Computed values

ZnHgMg2Te2S2 (Fmm2)
functional: PBEsol+U
volume of the unit cell: 856.9 Å³
number of formula units Z: 4

NbTaAu3Ag3S8 (C222)
functional: r2SCAN+D3(BJ)
volume of the unit cell: 834.1 Å³
number of atoms in the cell: 32

PbSnGeSi (Pmm2)
functional: PBEsol
volume of the unit cell (Z = 3): 349.1 Å³
volume per atom: 29.09 Å³

CaMg2Sb2O8 (P-3)
functional: PBEsol
volume of the unit cell (13 atoms): 209.5 Å³

Be3MgCsF9 (P-6c2)
functional: r2SCAN
volume of the unit cell: 383.9 Å³
number of formula units Z: 2

AlBe4Rh6Ni4Co (P4/mmm)
functional: r2SCAN
volume of the unit cell: 179.0 Å³
number of formula units Z: 1
volume per atom: 11.19 Å³

ZrLa2CaO6 (P2_1/c)
functional: PBEsol
volume of the unit cell: 286.5 Å³
number of atoms in the cell: 20

magnesium peroxide (Cmcm)
functional: PBEsol
volume of the unit cell (Z = 4): 122.6 Å³

Ru7Ti5Sb3 (R3m)
functional: r2SCAN
volume of the unit cell (hexagonal axes): 709.6 Å³
number of atoms in the cell: 45

zinc-blende GaSb (F-43m)
functional: PBE
volume of the unit cell (Z = 4): 239.7 Å³
volume per atom: 29.96 Å³

ZrSiO4 (I41/amd)
functional: PW91
volume of the unit cell (24 atoms): 268.9 Å³

InBa2Te4 (P2_1/m)
functional: PET-OMAD-S (machine-learned potential)
volume of the unit cell (14 atoms): 513.2 Å³
volume per atom: 36.66 Å³